Simulation summary

compound  functional  result
trigonal SiO₂(10-10)/rhombohedral MgB₉N(0001)  r²SCAN+rVV10  shortest film–substrate distance 1.43 Å
cubic YH₂(111)/tetragonal NbP(001), lattice match 3  r²SCAN+rVV10  shortest film–substrate distance 1.93 Å
P-421c Pd4S(100) on P-43m Cu3NbSe4(110)  r²SCAN+rVV10  shortest film–substrate distance 2.38 Å; dipole potential step across the interface -0.73 eV
I4/mcm Zr2Si(101) on C2/c SrAl4O7(110)  r²SCAN+rVV10  shortest film–substrate distance 2.05 Å; dipole potential step across the interface 0.948 eV
cubic BaMoO₃(100)/cubic Ge(100), lattice match 3  r²SCAN+rVV10  shortest film–substrate distance 2.50 Å; dipole potential step across the interface -1.31 eV
Fm-3m Cu(100) on Fd-3m La2Sn2O7(100)  r²SCAN+rVV10  shortest film–substrate distance 1.95 Å
Pmmn RuB2(110) on Pnma MoO3(100)  r²SCAN+rVV10  shortest film–substrate distance 1.35 Å; dipole potential step across the interface -1.11 eV
tetragonal TiAl₃(001)/cubic MgRh₂O₄(100)  r²SCAN+rVV10  shortest film–substrate distance 1.77 Å; dipole potential step across the interface -1.21 eV
P63/mmc Tc(10-10) on C2/c LiTa3O8(010)  r²SCAN+rVV10  shortest film–substrate distance 2.01 Å; dipole potential step across the interface -0.67 eV
tetragonal TiAlN₂(001) [rock salt (100)]/hexagonal MoSe₂(0001)  r²SCAN+rVV10  shortest film–substrate distance 2.73 Å; dipole potential step across the interface -2.78 eV
hexagonal Hf(0001)/rhombohedral Al₂O₃(0001)  r²SCAN+rVV10  shortest film–substrate distance 2.23 Å; dipole potential step across the interface 1.46 eV
cubic LaS(100)/orthorhombic PdP₂O₆(010)  r²SCAN+rVV10  shortest film–substrate distance 2.32 Å
P4/mmm TiAl(110) on P-3m1 BaMg2Sb2(0001)  r²SCAN+rVV10  shortest film–substrate distance 2.66 Å; dipole potential step across the interface 0.784 eV
cubic TiW(110) [bcc (110)]/tetragonal MgAs₄(100)  r²SCAN+rVV10  shortest film–substrate distance 2.46 Å; dipole potential step across the interface 0.16 eV
tetragonal NbRu(101)/half-Heusler ZrCoBi(110)  r²SCAN+rVV10  shortest film–substrate distance 2.58 Å; dipole potential step across the interface 1.41 eV
P42/mnm IrO2(101) on P63mc CdSe(10-10)  r²SCAN+rVV10  shortest film–substrate distance 2.31 Å; dipole potential step across the interface 0.0175 eV
cubic VN(100)/tetragonal BiOF(001)  r²SCAN+rVV10  shortest film–substrate distance 2.15 Å
Fm-3m HoTe(100) on C2/c Bi2Se3O10(110)  r²SCAN+rVV10  shortest film–substrate distance 2.07 Å; dipole potential step across the interface -0.935 eV
tetragonal MoO₂(101)/antiferroelectric PbZrO₃(011)  r²SCAN+rVV10  shortest film–substrate distance 1.86 Å; dipole potential step across the interface 0.24 eV
3C-Ag(111)/trigonal Sm₂O₂S(01-11), lattice match 2  r²SCAN+rVV10  shortest film–substrate distance 2.33 Å; dipole potential step across the interface 1.10 eV
Fm-3m Au(100) on Pbcn Rh2S3(100)  r²SCAN+rVV10  shortest film–substrate distance 2.37 Å; dipole potential step across the interface 0.0192 eV
P63/mmc Mg(0001) on R-3m RbLuO2(0001), fit 3  r²SCAN+rVV10  shortest film–substrate distance 3.98 Å; dipole potential step across the interface 2.46 eV
P63/mmc VP(10-10) on P4/nmm BiOCl(001)  r²SCAN+rVV10  shortest film–substrate distance 3.12 Å
trigonal Sb₂Te(0001)/trigonal CaMg₂As₂(0001)  r²SCAN+rVV10  shortest film–substrate distance 2.94 Å; dipole potential step across the interface 0.48 eV
F-43m GaSb(111)A on R-3m B(10-11)  r²SCAN+rVV10  shortest film–substrate distance 2.07 Å; dipole potential step across the interface -0.702 eV
Fd-3m Si(111) on I4/mcm BaTe2(112)  r²SCAN+rVV10  shortest film–substrate distance 2.60 Å
CrSi2-type TaGe₂(0001)/rhombohedral Ga₂O₃(0001)  r²SCAN+rVV10  shortest film–substrate distance 2.09 Å; dipole potential step across the interface 0.14 eV
cubic Nb₃Ge(110)/tetragonal HgCdTe₂(112) [zincblende (110)]  r²SCAN+rVV10  shortest film–substrate distance 2.78 Å; dipole potential step across the interface -0.85 eV
SiO₂(100) (P4₁2₁2)/cubic InP(110)  r²SCAN+rVV10  shortest film–substrate distance 1.67 Å
P4/nmm ThOTe(001) on Imma SiB3(010)  r²SCAN+rVV10  shortest film–substrate distance 2.56 Å
Pnma SrRuO3(010) on Fd-3m C(100)  r²SCAN+rVV10  shortest film–substrate distance 1.35 Å
cubic Nb₃Al₂C(100)/chalcopyrite CuAlTe₂(110)  r²SCAN+rVV10  shortest film–substrate distance 1.91 Å; dipole potential step across the interface -0.48 eV